Crystal & Symmetry & Method & Result \\
\hline
Cd$_{3}$Hg$_{2}$S$_{5}$ & I$\bar{4}$m2 & MS2 & conventional cell volume 513.4 Å³; number of formula units Z 2; volume per atom 25.67 Å³ \\
Pd$_{4}$Cu & I4/mmm & EAM (force field) & conventional cell volume 142.4 Å³; number of atoms in the cell 10; volume per atom 14.24 Å³ \\
CrPt2Al4 & R-3m & MACE-MPA-0 (machine-learned potential) & unit cell volume (hexagonal axes, Z = 3) 324.6 Å³ \\
β-LiAg & Pm$\bar{3}$m & WC & conventional cell volume 29.91 Å³; number of formula units Z 1 \\
LaCl$_{2}$I & R$\bar{3}$m & vdW-DF-cx & conventional cell volume (hexagonal axes, Z = 6) 727.9 Å³ \\
InGa$_{2}$P$_{3}$ & P6$_{3}$mc & r2SCAN meta-GGA & unit-cell volume (12 atoms) 264.4 Å³; volume per atom 22.03 Å³ \\
LaLuZrGa$_{2}$ & F222 & HSE06 hybrid DFT & unit-cell volume 503.4 Å³; number of atoms in the cell 20 \\
NaLi2AgI4 & Ama2 & GGA-PBEsol & conventional cell volume (32 atoms) 1114 Å³ \\
YPaO$_{4}$ & R$\bar{3}$m & HSEsol & unit cell volume (hexagonal axes) 461.9 Å³; number of formula units Z 6 \\
Ti3HfCN3 & P4/mmm & GGA-PBEsol & unit cell volume 80.60 Å³; number of formula units Z 1 \\
Co$_{5}$NiPt$_{3}$ & P31m & r2SCAN+rVV10 & volume of the unit cell 112.0 Å³; number of formula units Z 1 \\
LiCd2InSe4 & I-42m & GGA-PBEsol & cell volume V (Z = 2) 431.3 Å³ \\
Si$_{3}$Sn & I4/mmm & r2SCAN meta-GGA & volume of the unit cell 143.7 Å³; number of formula units Z 2 \\
ScRuZn$_{2}$ & I4/mmm & r2SCAN meta-GGA & volume of the unit cell 119.6 Å³; number of formula units Z 2 \\
Pt3Hg2 & P-3m1 & GGA-PBEsol & unit cell volume (Z = 1) 83.87 Å³; volume per atom 16.77 Å³ \\
CrIr2Ge & Fm-3m & r2SCAN meta-GGA & unit-cell volume 224.7 Å³; number of formula units Z 4; volume per atom 14.04 Å³ \\
sigma-phase Ta$_{2}$Al & - & r2SCAN+D3 & unit cell volume 501.9 Å³; number of formula units Z 10; volume per atom 16.73 Å³ \\
rock-salt SrS & - & GGA-PBEsol & unit-cell volume (8 atoms) 213.5 Å³ \\
β-tungsten oxide (W$_{10}$O$_{29}$) & - & BLYP & volume of the conventional unit cell (Z = 2) 1131 Å³ \\
spinel Co$_{3}$S$_{4}$ & - & GGA-PBE & cell volume (56 atoms) 802.5 Å³ \\
Hf$_{3}$ZrS$_{8}$ & R$\bar{3}$m & HSE06+D3 & unit-cell volume (hexagonal axes, 36 atoms) 840.6 Å³ \\
FeCo$_{3}$PtNi$_{3}$ & P4mm & EAM (force field) & cell volume 90.71 Å³; number of atoms in the cell 8; volume per atom 11.34 Å³ \\
Cu$_{2}$ZnSnO$_{4}$ & P$\bar{3}$m1 & GGA-PBE & cell volume 111.1 Å³; number of formula units Z 1; volume per atom 13.89 Å³ \\
CdSnO$_{2}$ & P2$_{1}$/m & vdW-DF-cx & unit cell volume 138.7 Å³; number of atoms in the cell 8 \\